{"compound": "Ta-Cr-Pt compound TaCrPt14", "space_group": "P4/mmm", "method": "DFT (r2SCAN)", "NN Cr–Pt separation [angstrom]": 2.74, "closest Pt–Pt contact distance [angstrom]": 2.74, "NN Ta–Pt separation [angstrom]": 2.74}
{"compound": "Pt-Sn compound Pt7Sn", "space_group": "Fm-3m", "system": "Sb-on-Sn substitution (SbSn), 1/4 substitution", "method": "hybrid DFT (HSE06)", "DOS within ~0.4 eV of EF [states/eV per atom]": 0.741}
{"compound": "body-centered cubic W(111) on a hexagonal Co(0001) substrate", "method": "r2SCAN+rVV10", "work of separation W_sep [J/m²]": 4.35, "shortest interfacial contact distance [angstrom]": 2.46, "contact potential difference (CPD) [eV]": -0.764}
{"compound": "Ba2BeN2", "space_group": "I4/mmm", "method": "AFQMC on cohesion (with the RPA's size correction)", "cohesive energy from auxiliary-field quantum Monte Carlo [eV/atom]": 4.223, "correlation fraction of the cohesive energy (E_coh^corr/E_coh) [%]": 46}
{"compound": "thallium cerium sulfide (TlCeS2)", "space_group": "R-3m", "method": "r2SCAN+rVV10", "number of 3p electrons per sulfur atom in filled states": 4.6, "sulfur 3p band centre (filled states only, valence band top at zero) [eV]": -3.16}
{"compound": "Mn-Rh-Zn compound MnRh4Zn3", "space_group": "Pmmm", "method": "DFT (r2SCAN)", "saturation magnetisation μ_0M_s [T]": 0.44, "electron spin polarisation at εF [%]": 31}
{"compound": "cadmium beryllium oxide (Cd2Be3O5)", "space_group": "I-4m2", "method": "MACE-MPA-0 (machine-learned potential)", "formation energy [eV/atom]": -1.98}
{"compound": "CsYS2O8", "space_group": "P-3", "method": "DFT (r2SCAN)", "calculated VBM–CBM gap [eV]": 6.46}
{"compound": "Fe2CdI2Br6", "space_group": "P-3", "method": "r2SCAN+U+rVV10", "electron DOS effective mass [m0]": 20, "NC (300 K) [cm^-3]": 2.3e+21, "gap to the next-higher conduction band in the same spin channel [eV]": 0.00, "hole effective mass mh* [m0]": 4.1, "DOS effective mass m*_DOS (holes) [m0]": 6.0, "effective density of states in the valence band at 300 K [cm^-3]": 3.7e+20}
{"compound": "Sr3ZnIn2", "space_group": "Cmmm", "method": "DFT (r2SCAN)", "remark": "metallic, and in good metals electrons carry most of the heat", "bulk/shear modulus ratio": 2.44, "longitudinal sound velocity [km/s]": 3.08, "transverse speed of sound [km/s]": 1.58, "Debye velocity [km/s]": 1.77, "ΘD [K]": 166, "lower limit of lattice thermal conductivity [W/(m·K)]": 0.34}
{"compound": "CaLi2GeO4", "space_group": "I-42m", "system": "Ca-on-Li antisite (CaLi)", "method": "DD-RSH-CAM", "transition level ε(-1/+1) measured from the VBM [eV]": 6.81, "transition level ε(-1/+1) measured down from the CBM [eV]": 1.38}
{"compound": "scandium titanium nitride (ScTiN2)", "space_group": "C2/m", "method": "DFT (r2SCAN)", "formation energy [eV/atom]": -2.05}